{"compound": "NiCo6Fe2Sc3", "space_group": "R-3m", "method": "PBEsol+DMFT", "largest lasting moment of a d shell in the paramagnet [μB]": 1.333, "largest instantaneous moment of a d shell [μB]": 2.136, "mass enhancement of the quasiparticles": 2.100}
{"compound": "Eu2Pd4AsP3", "space_group": "Amm2", "method": "PBEsol", "formation energy [eV per atom]": -0.96}
{"compound": "Rh3Tb2Ge5", "space_group": "Ibam", "method": "r²SCAN", "mean Bader charge (Tb) [e]": 1.64, "mean Bader charge (Rh) [e]": -0.87, "mean Bader charge (Ge) [e]": -0.14}
{"compound": "tantalum dioxyfluoride", "space_group": "P4/mmm", "method": "a learned potential, on slabs that it relaxed and DFT didn't", "mean surface energy of the equilibrium shape, from slabs that a learned potential relaxed and DFT didn't [J/m²]": 0.68, "share of the equilibrium shape on its main form of face, from slabs that a learned potential relaxed and DFT didn't [%]": 74, "flatness of the equilibrium shape, from slabs that a learned potential relaxed and DFT didn't": 1, "elongation of the equilibrium shape, from slabs that a learned potential relaxed and DFT didn't": 1.81, "sphericity of the equilibrium shape, from slabs that a learned potential relaxed and DFT didn't": 0.79}
{"compound": "Ti2PbO6", "space_group": "C2/m", "system": "600 K", "method": "r²SCAN", "median free path (heat carriers) [nm]": 5.5, "median speed (heat carriers) [km/s]": 2.9, "median lifetime (heat carriers) [ps]": 2.5}
{"compound": "Ti2O3", "space_group": "Cm", "method": "r2SCAN+U shifted to the HSE06 gap", "calculated onset above band gap [eV]": 0.24, "onset of direct absorption at 10 per μm [eV]": 2.91, "direct absorption at 589 nm [per μm]": 1.7, "efficiency of an ideal solar cell 0.5 μm thick by direct absorption [%]": 21.2}
{"compound": "zinc selenate", "space_group": "Pmn21", "method": "r2SCAN shifted to the HSE06 gap", "refractive index at 589 nm (along a)": 1.82, "refractive index at 589 nm (along b)": 1.89, "refractive index at 589 nm (along c)": 1.89}
{"compound": "PuCs2I2Cl4", "space_group": "I4/mmm", "method": "r2SCAN+rVV10", "mean electron effective mass [electron masses]": 5.80}
{"compound": "Co7Ni5", "space_group": "Pmm2", "method": "r²SCAN", "nearest neighbours (Co–Co) [Å]": 2.45, "nearest neighbours (Ni–Ni) [Å]": 2.46}
{"compound": "Cu4Pd5Cr", "space_group": "P4/mmm", "method": "r²SCAN", "formation energy [eV per atom]": -0.13}
{"compound": "CuPt7Ge2", "space_group": "I4/mmm", "method": "r²SCAN", "calculated band gap [eV]": 0.00}
{"compound": "ZrHf7O16(10-1) slab", "space_group": "P1", "method": "r2SCAN+rVV10", "surface energy [J/m²]": 1.68}
{"compound": "Ga3Rh2NiZr3", "space_group": "P-62m", "method": "r²SCAN", "remark": "metallic, and in good metals electrons carry most of the heat", "bulk over shear modulus": 2.54, "longitudinal sound speed [km/s]": 5.39, "transverse sound speed [km/s]": 2.74, "mean sound speed [km/s]": 3.07, "Debye temperature [K]": 359, "minimum lattice thermal conductivity [W/(m K)]": 0.93}
{"compound": "hexagonal AlTi4N3(0001) contact on orthorhombic BiCuS2(001)", "method": "r2SCAN+rVV10 with HSE06 band edges", "remark": "this method failed a lab check: a barrier's change between two metals on one substrate", "hole barrier [eV]": 1.14}
{"compound": "ZnAgCsCl4", "space_group": "P21/m", "method": "r2SCAN+rVV10", "nearest neighbours (Zn–Cl) [Å]": 2.23, "nearest neighbours (Ag–Cl) [Å]": 2.56, "nearest neighbours (Cs–Cl) [Å]": 3.33}
{"compound": "beta-zirconium nitride bromide", "system": "Gd_{Zr} defect", "method": "HSE06", "remark": "4f levels left out", "transition level above valence band (+1/0) [eV]": 0.05, "transition level below conduction band (+1/0) [eV]": 2.31, "transition level above valence band (0/-1) [eV]": 0.12, "transition level below conduction band (0/-1) [eV]": 2.25}
{"compound": "AmNa2Cl6", "space_group": "P42/mnm", "method": "HSE06", "calculated band gap [eV]": 1.89}
{"compound": "HZO", "space_group": "P-4m2", "method": "HSE06", "calculated least direct gap [eV]": 6.04, "calculated band gap with spin-orbit coupling [eV]": 5.96, "calculated least direct gap with spin-orbit coupling [eV]": 6.04}
{"compound": "Cu5O10As2", "space_group": "P-1", "method": "r²SCAN", "vibrational free energy (50 K) [meV/atom]": 67, "vibrational free energy (100 K) [meV/atom]": 65, "vibrational free energy (200 K) [meV/atom]": 55, "vibrational free energy (298 K) [meV/atom]": 37, "vibrational free energy (600 K) [meV/atom]": -54, "vibrational free energy (1000 K) [meV/atom]": -230}
{"compound": "Ti3O5", "space_group": "Cmcm", "method": "r2SCAN+U", "density [g/cm³]": 3.97, "energy above competing phases [meV/atom]": 11, "observed": "Ti3O5 (C2/m): density 4.24 g/cm³ (298 K)"}
{"compound": "AuPd2Y2(100) slab", "space_group": "P4/mbm", "system": "7.4 Å thin film", "method": "HSE06", "remark": "doubtful", "density of states within about 0.2 eV of the Fermi level [states/eV per atom]": 0.356}
{"compound": "NpFeRbN3", "space_group": "P-1", "method": "HSE06", "calculated least direct gap [eV]": 1.68}
{"compound": "Ta3NbMn4", "space_group": "Pmmm", "method": "r²SCAN", "interband ε2 (0.5 eV)": 1.4, "interband ε2 (0.75 eV)": 1.5, "interband ε2 (1 eV)": 6.4, "interband ε2 (1.25 eV)": 20, "interband ε2 (1.5 eV)": 29, "interband ε2 (2 eV)": 37}
{"compound": "SnPbBaO4", "space_group": "Cmc21", "method": "SevenNet-0 (machine-learned potential)", "volume [Å³ per atom]": 16.8}
{"compound": "MgZnO2", "space_group": "P4/mmm", "system": "+1% uniaxial strain along [110]", "method": "PBEsol", "energy relative to the unstrained cell [meV/atom]": 0.451, "uniaxial stress, positive in tension [GPa]": 1.858}
{"compound": "Sc2AsTe", "space_group": "C2/m", "method": "r²SCAN", "volume [Å³ per atom]": 22.9}
{"compound": "YRuSn2", "space_group": "Cmcm", "method": "r²SCAN", "permittivity at 633 nm (ε1)": 6.0, "permittivity at 633 nm (ε2)": 17}
{"compound": "P63/mmc PtSn(10-11) on R3c Ag3AsS3(11-20)", "method": "r2SCAN+rVV10", "shortest distance across [Å]": 2.42, "interface dipole [eV]": -0.0818}
{"compound": "ZnBeSiGeAs4", "space_group": "I-4", "method": "HSE06", "mean electron effective mass [electron masses]": 0.31}
{"compound": "Au2ScMgSi2", "space_group": "P-6m2", "method": "r²SCAN", "lattice constant a [Å]": 4.189, "lattice constant c [Å]": 6.900, "density [g/cm³]": 8.223, "mean distance to the nearest neighbour [Å]": 2.596, "shortest distance between two atoms [Å]": 2.489}
{"compound": "B1 magnesium selenide", "system": "As_{Se} defect", "method": "HSE06", "transition level above valence band (+3/+1) [eV]": 0.37, "transition level below conduction band (+3/+1) [eV]": 2.29, "transition level above valence band (+1/0) [eV]": 0.60, "transition level below conduction band (+1/0) [eV]": 2.06, "transition level above valence band (0/-1) [eV]": 0.89, "transition level below conduction band (0/-1) [eV]": 1.77}
{"compound": "Pt5Y4Ca", "space_group": "P4/mmm", "method": "r²SCAN", "shear modulus [GPa]": 39.5, "Young's modulus [GPa]": 105, "Poisson ratio": 0.33, "density [g/cm³]": 10.8, "hydrostatic bulk modulus [GPa]": 104, "universal anisotropy index": 0.02}